trigonal elemental selenium in P3<sub>1</sub>21 / r²SCAN+D3(BJ) / unit cell volume: 81.34 Å³ / number of atoms in the cell: 3
Nb<sub>3</sub>WSn<sub>2</sub> in Amm2 / r2SCAN meta-GGA / unit cell volume: 223.3 Å³ / number of atoms in the cell: 12
AlSe in P63/mmc / r²SCAN+rVV10 / unit cell volume: 200.3 Å³ / number of atoms in the cell: 8 / volume per atom: 25.04 Å³
Ca<sub>8</sub>Mg<sub>6</sub>AlCd in Cmmm / SevenNet-l3i5 (machine-learned potential) / unit cell volume: 957.5 Å³ / number of formula units Z: 2
ZrCo<sub>6</sub>Ge<sub>6</sub> in P6/mmm / r2SCAN meta-GGA / unit cell volume: 168.0 Å³ / number of formula units Z: 1
ZrTaGe2 in P4/mmm / MACE-MPA-0 (machine-learned potential) / unit cell volume (4 atoms): 75.62 Å³
BaYCuSe<sub>3</sub> in P2<sub>1</sub>/m / PET-OMat-S (machine-learned potential) / unit cell volume: 329.9 Å³ / number of atoms in the cell: 12
Co2Pt2Ni5 in C2/m / GGA-PBEsol / unit cell volume (18 atoms): 208.1 Å³